formula, space group, theory, incompressibility [GPa]
Fe8Sn, R-3, DFT (r2SCAN), 158